monoclinic ClO2F (Cc, No. 9)
functional: DFT (r2SCAN)
unit cell volume (Z = 4): 269.4 Å³

tetragonal ordered Pt3In0.75Al0.25 (P4/mmm, No. 123)
functional: DFT (r2SCAN)
unit cell volume: 253.0 Å³
number of atoms in the cell: 16

tetragonal InAlP2 (P-4m2, No. 115)
functional: PBEsol+D3(BJ)-ATM+SOC
unit cell volume: 178.0 Å³
number of formula units Z: 2

rhombohedral Mg2Cd3S4Se (R3m, No. 160)
functional: r2SCAN+SOC
unit cell volume (hexagonal axes): 748.3 Å³
number of formula units Z: 3

orthorhombic CoCuAl2 (Pmc2_1, No. 26)
functional: DFT (PBE)
unit cell volume (8 atoms): 101.9 Å³

tetragonal Zr4LiAg (P4/mmm, No. 123)
functional: hybrid DFT (HSE06)
unit cell volume (Z = 1): 129.3 Å³

triclinic C18H15IF3NO (P1, No. 1)
functional: r2SCAN+D3(BJ)
unit cell volume (Z = 1): 411.2 Å³
volume per atom: 10.54 Å³

tetragonal Cd2MgS3 (I4/mmm, No. 139)
functional: DFT (PBEsol)
unit cell volume: 228.9 Å³
number of formula units Z: 2
volume per atom: 19.08 Å³

monoclinic ScSbO4 (P2_1/c, No. 14)
functional: DFT (PBEsol)
unit cell volume (12 atoms): 142.5 Å³

monoclinic Ga4AlPAs4 (Cm, No. 8)
functional: PET-OMat-S+D3(BJ) (machine-learned potential)
unit cell volume (20 atoms): 446.4 Å³

tetragonal ScFe4Zn8 (I4/mmm, No. 139)
functional: DFT (r2SCAN)
unit cell volume (Z = 2): 370.0 Å³
volume per atom: 14.23 Å³

cubic FeIr (Pm-3m, No. 221)
functional: DFT (r2SCAN)
unit cell volume: 26.74 Å³
number of atoms in the cell: 2

monoclinic Sc8BiSb2 (C2/m, No. 12)
functional: DFT (r2SCAN)
unit cell volume: 517.9 Å³
number of atoms in the cell: 22
volume per atom: 23.54 Å³

Fr2NaTlF6 (Fm-3m)
functional: DFT (PBEsol)
unit cell volume: 747.6 Å³
number of atoms in the cell: 40

rhombohedral Bi2TeI (R-3m, No. 166)
functional: CHGNet 0.3.0+D3(BJ) (machine-learned potential)
unit cell volume (hexagonal axes): 859.4 Å³
number of atoms in the cell: 24
volume per atom: 35.81 Å³

B1 YAs
functional: DFT (LDA)
unit cell volume: 185.5 Å³
number of formula units Z: 4

monoclinic Sc2BiAlO6 (Cm, No. 8)
functional: MACE-MPA-0 (machine-learned potential)
unit cell volume: 241.6 Å³
number of formula units Z: 2

Be3ZnS2Se2 (R3m)
functional: SevenNet-l3i5 (machine-learned potential)
unit cell volume (hexagonal axes, 24 atoms): 417.4 Å³

monoclinic NaLi3Zr2Se6 (C2, No. 5)
functional: DFT (PBEsol)
unit cell volume (24 atoms): 500.7 Å³

9R-BaRuO3
functional: vdW-DF-cx
unit cell volume (hexagonal axes, 45 atoms): 606.6 Å³

monoclinic KYbSiS4 (P2_1, No. 4)
functional: revPBE
unit cell volume: 379.8 Å³
number of atoms in the cell: 14
volume per atom: 27.13 Å³

PdCu2 (P-3m1)
functional: SevenNet-0 (machine-learned potential)
unit cell volume (Z = 1): 39.99 Å³

trigonal ZrHf2Se4Te2 (P3m1, No. 156)
functional: r2SCAN+rVV10
unit cell volume (9 atoms): 244.6 Å³

hexagonal YCuAs (P6_3/mmc, No. 194)
functional: DFT (r2SCAN)
unit cell volume (Z = 2): 113.3 Å³

Hf2TaSe3Te3 (Cm)
functional: r2SCAN+D3(BJ)
unit cell volume: 487.0 Å³
number of atoms in the cell: 18
volume per atom: 27.06 Å³

rhombohedral Mg3ZnTi4O12 (R3, No. 146)
functional: DFT (r2SCAN)
unit cell volume (hexagonal axes): 615.0 Å³
number of atoms in the cell: 60

MnAs2 (I4/mcm)
functional: DFT (r2SCAN)
unit cell volume (Z = 4): 204.7 Å³

Ti2RhPtPb2 (P-6m2)
functional: OFR2
unit cell volume (6 atoms): 107.0 Å³

trigonal LiInSb (P-3m1, No. 164)
functional: PET-MAD-S 1.6 (machine-learned potential)
unit cell volume (6 atoms): 165.5 Å³

rhombohedral Cs2O (R-3m, No. 166)
functional: DFT (PBEsol)
unit cell volume (hexagonal axes): 610.1 Å³
number of atoms in the cell: 18

C8H20S2Si2 (P-1)
functional: r2SCAN+rVV10
unit cell volume (Z = 2): 634.2 Å³

PbBeS2 (I4/mcm)
functional: DFT (r2SCAN)
unit cell volume (Z = 4): 309.2 Å³